Computed values

Calculations on the point defect $\mathrm{Vac_{Sr}}^{0}$ in gillespite-type CrO$_{10}$Si$_{4}$Sr (in the strontium-rich limit) with r²SCAN+U yield a change of net moment of 0.0 μB.
With r2SCAN, we obtain for sulvanite-type copper vanadium selenide a field gradient Vzz (Cu) of -1.55 ×10²¹ V/m², a field gradient's asymmetry (Cu) of 0.00, a quadrupole coupling size (Cu) of 8.26 MHz, a highest NQR line (Cu) of 4.13 MHz, a field gradient Vzz (V) of 0.00 ×10²¹ V/m² and a field gradient Vzz (Se) of -3.27 ×10²¹ V/m².
With r²SCAN with spin–orbit coupling, we obtain for electron carriers in ordered Sn$_{0.875}$Ge$_{0.125}$O$_{2}$ (space group Immm) a Seebeck coefficient at 300 K (doping 1e+18 per cm³) of -301 μV/K, a Seebeck coefficient at 300 K (doping 1e+19 per cm³) of -126 μV/K and a Seebeck coefficient at 300 K (doping 1e+20 per cm³) of -33 μV/K.
With r2SCAN, we obtain for NSr$_{6}$Zn$_{2}$ (space group P2$_{1}$/c) a mean Bader charge (Sr) of 1.13 e, a mean Bader charge (Zn) of -2.37 e and a mean Bader charge (N) of -2.07 e.
With r²SCAN+rVV10, we obtain for RbTmO$_{2}$ (0001) [R-3m] deposited on lutetium phosphate (100) [I4$_{1}$/amd] a work of separation of 0.293 J/m², a shortest distance across of 3.15 Å and an interface dipole of -0.435 eV.
Calculations on scandium tantalate (ScTaO$_{4}$) (space group I4$_{1}$md) with r2SCAN yield a static permittivity of 39.1.
Calculations on Al2SbBi (space group P-4m2) with r2SCAN yield a shear modulus (Hill average) of 29.37 GPa, a Young's modulus (Hill average) of 73.76 GPa, an elastic constant C11 of 95.00 GPa, an elastic constant C12 of 19.38 GPa and an elastic constant C13 of 36.59 GPa.
Calculations on C$_{20}$H$_{18}$N$_{8}$NiS$_{4}$ (space group P-1) with r²SCAN+rVV10 yield an electrons per atom (filled shells, H 1s) of 0.6, a band centre from the valence band top (filled shells, H 1s) of -7.18 eV, an electrons per atom (filled shells, S 3p) of 4.3 and a band centre from the valence band top (filled shells, S 3p) of -3.51 eV.
Calculations on amorphous Al$_{0.82}$Ta$_{0.18}$O$_{1.68}$ with r²SCAN+rVV10 (remark: a learned potential made the glass) yield a density of 4.552 g/cm³, a Young's modulus of 148 GPa, a mean coordination of the cations of 4.83, a mean bond length of 1.848 Å and a formation energy of -3.17 eV/atom.
Calculations on BiGaNi$_{2}$Ti$_{2}$ (space group I-42d) (at T = 600 K) with r2SCAN yield a frequency below which heat is carried (50%) of 54 cm-1 and a frequency below which heat is carried (90%) of 102 cm-1.
With r2SCAN, we obtain for AsGa$_{2}$In$_{2}$N$_{3}$ (space group Pmm2) (+2.4% biaxial strain parallel to (010)) a density of states within about 0.2 eV of the Fermi level of 0.093 states/eV per atom, an energy relative to the unstrained cell of 12.70 meV/atom and a mean in-plane stress, positive in tension of 5.252 GPa.
Calculations on Mo$_{2}$NiPt$_{3}$ (space group P-6m2) with HSEsol yield an elastic constant C44 of 95.76 GPa, a Poisson's ratio (Hill average) of 0.427, a longitudinal speed of sound in a polycrystal of 4.614 km/s, a transverse speed of sound in a polycrystal of 1.649 km/s and an elastic Debye temperature of 230.8 K.
With r2SCAN, we obtain for HfNTiZr$_{2}$ (space group P4/mmm) a sizes of spin moments (with spin-orbit coupling, Ti) of 1.07 μB.
With r2SCAN, we obtain for Er$_{4}$FNa$_{5}$O$_{16}$Si$_{4}$ (space group I-4) a field gradient Vzz (Si) of 1.33 ×10²¹ V/m², a field gradient's asymmetry (Si) of 0.29, a field gradient Vzz (F) of -4.48 ×10²¹ V/m² and a field gradient's asymmetry (F) of 0.00.
Calculations on copper (Cu) (without spin polarization) with r2SCAN yield an energy of formation of 0.00 eV per atom.
With r²SCAN+rVV10, we obtain for C$_{11}$H$_{9}$N$_{5}$S (space group P-1) an elastic constant (C45) of -1.8 GPa, an elastic constant (C46) of 2.7 GPa and an elastic constant (C56) of -0.1 GPa.
Calculations on amorphous Ti$_{0.6}$Pb$_{0.4}$O$_{1.6}$ with r²SCAN+rVV10 (remark: a learned potential made the glass; this method failed its lab check; its conductivities tend to be low) yield a Allen-Feldman thermal conductivity (100 K) of 0.314 W/(m K), a Allen-Feldman thermal conductivity (150 K) of 0.439 W/(m K), a Allen-Feldman thermal conductivity (200 K) of 0.530 W/(m K), a Allen-Feldman thermal conductivity (250 K) of 0.596 W/(m K), a Allen-Feldman thermal conductivity (400 K) of 0.702 W/(m K) and a Allen-Feldman thermal conductivity (500 K) of 0.736 W/(m K).
Calculations on the CaSSeY (11-20) surface (space group R3m) (film 9.9 angstroms in thickness) with HSE06 (remark: doubtful: it includes the strain energy of another functional's geometry) yield a surface energy of 0.95 J/m².
Calculations on wurtzite GaAs (space group P63mc) with HISS yield a computed widest gap near the Fermi level of 1.758 eV and a computed gap between filled and empty levels of 1.758 eV. In experiments on GaAs (F-43m), the band gap is 1.43 eV (bulk).
With SCAN, we obtain for Si₂H₇NS (space group Cc) (biaxially strained by +0.75% in the (001) plane) a computed band gap of 3.30 eV.
With r²SCAN with spin–orbit coupling, we obtain for Ag$_{2}$CuSbSe$_{4}$ (space group I-42m) (remark: The undoped crystal's own electrons and holes change the coefficient by 10 μV/K or more up to 10²⁰ per cm³ at 300 K, up to 10²¹ at 600 K and up to 10²¹ at 900 K, and the second set's often at heavier doping and lower temperature too. Those values hang on the overlap, and on giving electrons and holes the same relaxation time. r2SCAN can close a real gap) a undoped Seebeck coefficient (300 K) of 13 μV/K, a undoped Seebeck coefficient (600 K) of 16 μV/K and a undoped Seebeck coefficient (900 K) of 12 μV/K.
With r2SCAN, we obtain for Hf4SnGeN2 (space group P-6m2) a colour CIELAB (L*) of 78, a colour CIELAB (a*) of -1, a colour CIELAB (b*) of -3 and a colour CIELAB (C*) of 3.
Calculations on P21/c Bi2O3(010) on R-3m CuAlO2(01-12) with r²SCAN+rVV10 with HSE06 band edges yield a valence offset (film less substrate) of -0.39 eV.
With PBEsol, we obtain for Ga$_{2}$TiZr$_{2}$ (space group P4/mbm) a density of states within about 0.4 eV of the Fermi level of 1.031 states/eV per atom, a spin polarisation near the Fermi level of 0.69 %, a shear modulus (Hill average) of 77.60 GPa, a Young's modulus (Hill average) of 192.4 GPa, an elastic constant C11 of 215.9 GPa and an elastic constant C12 of 71.52 GPa.
Calculations on BaGdO (space group I4/mmm) with r2SCAN yield a largest atomic moment of 6.91 μB, a magnetisation of 0.04 T and a size of the spin polarisation at Fermi level of 48 %.
Calculations on chalcopyrite BCuSe$_{2}$ (space group I-42d) (uniaxial strain ∥ [001]: -4.5%) with PBEsol yield a lowest optical phonon at the zone centre (negative if imaginary) of 65.77 cm⁻¹, a mean lattice thermal conductivity at 300 K of 5.889 W/(m K), a lattice thermal conductivity across the c axis at 300 K of 5.809 W/(m K), a lattice thermal conductivity along the c axis at 300 K of 6.052 W/(m K) and a mean lattice thermal conductivity at 300 K with a single isotope of each element of 6.184 W/(m K).
With r2SCAN, we obtain for Rh$_{3}$Sb (space group P6$_{3}$/mmc) an energy of formation of -0.22 eV per atom.
With PBEsol, we obtain for ordered Hf$_{0.5}$Zr$_{0.5}$Si$_{0.5}$Ge$_{0.5}$Se$_{4}$ (space group P2) (superlattice period 2 + 2) a volume of 22.0 Å³ per atom.
Calculations on BaMnF4 (space group Cmc21) with r²SCAN+rVV10, Reuss's bound, as under hydrostatic pressure yield a bulk modulus of 53 GPa.
Calculations on B$_{3}$NbW (space group Cmcm) with r2SCAN yield a net moment of 0.00 μB per atom.
With r2SCAN, we obtain for the (111) surface of Pd2ZrSn (space group Fm-3m) (ending in half a plane of Sn over Pd) a tensile surface stress averaged over directions of 1.6 N/m.
With r2SCAN, we obtain for MgZn$_{17}$Zr (space group R3m) a volume of 15.0 Å³ per atom.